LaPd₂Si (No. 166) by MS2 → unit cell volume (hexagonal axes, 12 atoms) 237.6 Å³, volume per atom 19.80 Å³